Computed values

Crystal, Space group, Functional, Result
O8ScSe2V, "P21/c, no. 14", r²SCAN, principal EFG component Vzz at the Sc site -2.17 ×10²¹ V/m²; ηQ(Sc) 0.47; abs(CQ) for Sc 11.5 MHz; highest zero-field quadrupole resonance frequency of the Sc nuclei 2.41 MHz; principal EFG component Vzz at the V site 4.27 ×10²¹ V/m²; ηQ(V) 0.19
NbNi2Rh6, C2/m, r²SCAN, principal EFG component Vzz at the Nb site -1.80 ×10²¹ V/m²; ηQ(Nb) 0.37; abs(CQ) for Nb 13.9 MHz; highest zero-field quadrupole resonance frequency of the Nb nuclei 2.29 MHz; principal EFG component Vzz at the Ni site 0.92 ×10²¹ V/m²; ηQ(Ni) 0.62
CaPtSn, "P-62m, no. 189", r²SCAN, principal EFG component Vzz at the Ca site -1.30 ×10²¹ V/m²; ηQ(Ca) 0.04; abs(CQ) for Ca 1.28 MHz; highest zero-field quadrupole resonance frequency of the Ca nuclei 0.274 MHz; principal EFG component Vzz at the Sn site 6.61 ×10²¹ V/m²; ηQ(Sn) 0.41
Al4Ni13O28Sb2Si2, "C2/m, no. 12", r2SCAN+U, principal EFG component Vzz at the Al site 1.89 ×10²¹ V/m²; ηQ(Al) 0.10; abs(CQ) for Al 6.68 MHz; highest zero-field quadrupole resonance frequency of the Al nuclei 2.00 MHz; principal EFG component Vzz at the Sb site -6.39 ×10²¹ V/m²; ηQ(Sb) 0.87
Nb8Ni2PdSb4, I-42m, r²SCAN, principal EFG component Vzz at the Nb site 6.13 ×10²¹ V/m²; ηQ(Nb) 0.69; abs(CQ) for Nb 47.5 MHz; highest zero-field quadrupole resonance frequency of the Nb nuclei 7.60 MHz; principal EFG component Vzz at the Ni site 4.95 ×10²¹ V/m²; ηQ(Ni) 0.26
Ba2Ge3SnZn4, "P-4m2, no. 115", r²SCAN, principal EFG component Vzz at the Ba site 4.25 ×10²¹ V/m²; ηQ(Ba) 0.15; abs(CQ) for Ba 24.3 MHz; highest zero-field quadrupole resonance frequency of the Ba nuclei 12.2 MHz; principal EFG component Vzz at the Sn site -20.8 ×10²¹ V/m²; ηQ(Sn) 0.00
AuGe2In3Sr3, "P-62m, no. 189", r²SCAN, principal EFG component Vzz at the Sr site -1.52 ×10²¹ V/m²; ηQ(Sr) 0.93; abs(CQ) for Sr 11.2 MHz; highest zero-field quadrupole resonance frequency of the Sr nuclei 1.73 MHz; principal EFG component Vzz at the In site -7.19 ×10²¹ V/m²; ηQ(In) 0.02
ordered Hf0.75Ti0.25As, "P3m1, no. 156", r²SCAN, principal EFG component Vzz at the Ti site -1.97 ×10²¹ V/m²; ηQ(Ti) 0.00; abs(CQ) for Ti 11.8 MHz; highest zero-field quadrupole resonance frequency of the Ti nuclei 2.52 MHz
GeHgTe4Tl2, "I-42m, no. 121", r2SCAN+rVV10, principal EFG component Vzz at the Te site 42.4 ×10²¹ V/m²; ηQ(Te) 0.74
Al2Au3Mg2, "C2/m, no. 12", r²SCAN, principal EFG component Vzz at the Mg site 1.23 ×10²¹ V/m²; ηQ(Mg) 0.02; abs(CQ) for Mg 5.93 MHz; highest zero-field quadrupole resonance frequency of the Mg nuclei 1.78 MHz; principal EFG component Vzz at the Al site -1.60 ×10²¹ V/m²; ηQ(Al) 0.03
Hf3Fe8In, R3m, r²SCAN, principal EFG component Vzz at the In site 0.59 ×10²¹ V/m²; ηQ(In) 0.00; abs(CQ) for In 10.9 MHz; highest zero-field quadrupole resonance frequency of the In nuclei 1.82 MHz
Pd2InF8, C2/m, r2SCAN+rVV10, principal EFG component Vzz at the In site -2.80 ×10²¹ V/m²; ηQ(In) 0.53; abs(CQ) for In 52.3 MHz; highest zero-field quadrupole resonance frequency of the In nuclei 8.51 MHz
B4OsY, "Pbam, no. 55", r²SCAN, principal EFG component Vzz at the Y site 3.60 ×10²¹ V/m²; ηQ(Y) 0.29
ClGaO2Sn, "P21/m, no. 11", r2SCAN+rVV10, principal EFG component Vzz at the Cl site 17.3 ×10²¹ V/m²; ηQ(Cl) 0.15; abs(CQ) for Cl 34.2 MHz; highest zero-field quadrupole resonance frequency of the Cl nuclei 17.2 MHz
Ac2BiHO, I-4m2, r²SCAN, principal EFG component Vzz at the Ac site -30.7 ×10²¹ V/m²; ηQ(Ac) 0.01; principal EFG component Vzz at the Bi site 13.0 ×10²¹ V/m²; ηQ(Bi) 0.00; abs(CQ) for Bi 133 MHz; highest zero-field quadrupole resonance frequency of the Bi nuclei 22.2 MHz
Cl8Fe2Li3, "C2/m, no. 12", r2SCAN+U, principal EFG component Vzz at the Fe site 11.0 ×10²¹ V/m²; ηQ(Fe) 0.18